Compound & Symmetry & Case & Functional & Outer atoms move out from slab middle (O) [Å] \\
\hline
V2SnO6 & P-31m & (10-12) face, outermost layer O, subsurface V, O and O & r2SCAN & 0.12 \\